Q: What does r2SCAN give for Al2Mg4La (Cmmm)?
A: The N_5d(EF) of La in states/(eV·La atom) is 0.91, the N_4f(EF) of La in states/(eV·La atom) is 0.097 and the N_3p(EF) of Al in states/(eV·Al atom) is 0.47.

Task: estimate the HSE06 result for the (110) face of GaCa2Si (Amm2) (8.9 Å slab).
Answer: computed band gap 0.00 eV

Q: What does r2SCAN give for SrO2 (C2/c)?
A: The shear modulus is 31.5 GPa, the Young's modulus (Y) is 81.9 GPa, the Poisson's coefficient ν is 0.30, the mass density is 4.42 g cm⁻³, the hydrostatic bulk modulus is 61.5 GPa and the AU is 0.76.
As measured, SrO2 (tetragonal, I4/mmm) has a density of 4.7 g/cm³.

Task: estimate the HSE06 result for lead thiosilicate (Ama2).
Answer: computed lowest direct bandgap 2.548 eV

Task: estimate the r2SCAN result for La4Zn2O (I4/mmm).
Answer: atomic volume 27.0 Å3/atom

Q: What does r2SCAN give for NiCoTiSi (F-43m)?
A: The Re εr at 633 nm wavelength is 7.0 and the Im(ε) at 633 nm is 11.

Q: What does HSE06 give for N_Ga in zinc-blende gallium nitride?
A: The acceptor ionization energy (0/-) is 2.27 eV and the transition level ε(0/-) measured down from the CBM is 0.73 eV.

Task: estimate the r²SCAN+rVV10 result for amorphous Te59Sb41 (remark: a learned potential made the glass).
Answer: ρ 5.854 g cm⁻³, Young's modulus (Y) 20.221 GPa, average atomic coordination 2.598, average nearest-neighbor bond length 2.888 Å and formation energy relative to the pure elements 0.009 eV/atom